Computed values

Within PBE+D3(BJ), NbNBr (P-3m1) is found to have a unit cell volume (12 atoms) of 207.1 Å³.
Within PET-MAD-S 1.6 (machine-learned potential), GaAl4BAs6 (P3m1) is found to have a unit cell volume of 256.3 Å³, a number of atoms in the cell of 12 and a volume per atom of 21.36 Å³.
Within BEEF-vdW, Pd3Cd (Pm-3m) is found to have a unit cell volume of 67.49 Å³ and a number of formula units Z of 1.
Within MACE-MPA-0 (machine-learned potential), Pb3Sn2SeTe4 (Imm2) is found to have a unit cell volume (20 atoms) of 667.2 Å³.
Cs2TaSI5 (I4mm) was studied in optB88-vdW, where its volume of the conventional unit cell (18 atoms) equals 744.5 Å³.
CuH10C10P2O2I (C2) was studied in r²SCAN+rVV10, where its unit cell volume equals 628.7 Å³ and its number of formula units Z equals 2.
Within r2SCAN, HfW2N (P4/nmm) is found to have a volume of the conventional unit cell of 111.2 Å³, a number of atoms in the cell of 8 and a volume per atom of 13.89 Å³.
Within PBEsol, Ba2OS (R-3m) is found to have a unit cell volume (hexagonal axes) of 307.4 Å³, a number of formula units Z of 3 and a volume per atom of 25.62 Å³.
Within r2SCAN, GaSiSn2Bi2 (Pm) is found to have a unit cell volume (6 atoms) of 160.6 Å³.
Within r2SCAN, RuRhPt4 (P4/mmm) is found to have a unit-cell volume of 88.68 Å³ and a number of atoms in the cell of 6.
Within r2SCAN, LaPtIn2 (Cmcm) is found to have a cell volume of 399.0 Å³, a number of formula units Z of 4 and a volume per atom of 24.94 Å³.
Within r2SCAN, Ta3WC4 (Pm-3m) is found to have a unit cell volume (8 atoms) of 87.28 Å³.